First-principles data

Calculations on ZrPdGa2 [P4/mmm] with DFT-r2SCAN yield a states at the Fermi level per eV per atom of its element (Zr 4d) of 0.88, a states at the Fermi level per eV per atom of its element (Pd 4d) of 0.35, a states at the Fermi level per eV per atom of its element (Ga 4s) of 0.039 and a states at the Fermi level per eV per atom of its element (Ga 4p) of 0.21.

Calculations on AgNiTe4 [P2/m] with r2SCAN+rVV10 yield a states at the Fermi level per eV per atom of its element (Ag 4d) of 0.14, a states at the Fermi level per eV per atom of its element (Ni 3d) of 0.47, a states at the Fermi level per eV per atom of its element (Te 5s) of 0.021 and a states at the Fermi level per eV per atom of its element (Te 5p) of 0.52.

With r2SCAN+rVV10, we obtain for FrCuCrTe3 [P21/m] a states at the Fermi level per eV per atom of its element (Cu 3d) of 0.22, a states at the Fermi level per eV per atom of its element (Cr 3d) of 0.17, a states at the Fermi level per eV per atom of its element (Te 5s) of 0.006 and a states at the Fermi level per eV per atom of its element (Te 5p) of 0.35.

With DFT-r2SCAN, we obtain for Ni7Pt5 [P1] a states at the Fermi level per eV per atom of its element (Ni 3d) of 0.87 and a states at the Fermi level per eV per atom of its element (Pt 5d) of 0.48.

Calculations on Cu2HgGeTeSe3 [Cm] with r2SCAN+rVV10 yield a states at the Fermi level per eV per atom of its element (Cu 3d) of 0.015, a states at the Fermi level per eV per atom of its element (Hg 5d) of 0.001, a states at the Fermi level per eV per atom of its element (Ge 4s) of 0.001, a states at the Fermi level per eV per atom of its element (Ge 4p) of 0.001, a states at the Fermi level per eV per atom of its element (Te 5s) of 0.00 and a states at the Fermi level per eV per atom of its element (Te 5p) of 0.016.

With DFT-r2SCAN, we obtain for GdIrBN [P4/nmm] a states at the Fermi level per eV per atom of its element (Gd 5d) of 0.13, a states at the Fermi level per eV per atom of its element (Gd 4f) of 0.012, a states at the Fermi level per eV per atom of its element (Ir 5d) of 0.27, a states at the Fermi level per eV per atom of its element (B 2p) of 0.055 and a states at the Fermi level per eV per atom of its element (N 2p) of 0.025.

With DFT-r2SCAN, we obtain for Ta2Mo13 [P-1] a states at the Fermi level per eV per atom of its element (Ta 5d) of 0.34 and a states at the Fermi level per eV per atom of its element (Mo 4d) of 0.40.

Calculations on CrMnRuGe [F-43m] with DFT-r2SCAN yield a states at the Fermi level per eV per atom of its element (Cr 3d) of 0.57, a states at the Fermi level per eV per atom of its element (Mn 3d) of 0.26, a states at the Fermi level per eV per atom of its element (Ru 4d) of 0.74, a states at the Fermi level per eV per atom of its element (Ge 4s) of 0.024 and a states at the Fermi level per eV per atom of its element (Ge 4p) of 0.14.

With DFT-r2SCAN, we obtain for HfZr3Se6 [C2/m] a states at the Fermi level per eV per atom of its element (Hf 5d) of 0.69, a states at the Fermi level per eV per atom of its element (Zr 4d) of 1.10 and a states at the Fermi level per eV per atom of its element (Se 4p) of 0.11.

With DFT-r2SCAN, we obtain for Zr5Ge2Sb [I4/mcm] a states at the Fermi level per eV per atom of its element (Zr 4d) of 1.11, a states at the Fermi level per eV per atom of its element (Ge 4s) of 0.015, a states at the Fermi level per eV per atom of its element (Ge 4p) of 0.17, a states at the Fermi level per eV per atom of its element (Sb 5s) of 0.016 and a states at the Fermi level per eV per atom of its element (Sb 5p) of 0.080.

Calculations on Co2Rh3 [C2/m] with DFT-r2SCAN yield a states at the Fermi level per eV per atom of its element (Co 3d) of 0.94 and a states at the Fermi level per eV per atom of its element (Rh 4d) of 1.11.

Calculations on Ni8RhTe8 [Fm-3m] with DFT-r2SCAN yield a states at the Fermi level per eV per atom of its element (Ni 3d) of 0.95, a states at the Fermi level per eV per atom of its element (Rh 4d) of 1.08, a states at the Fermi level per eV per atom of its element (Te 5s) of 0.051 and a states at the Fermi level per eV per atom of its element (Te 5p) of 0.63.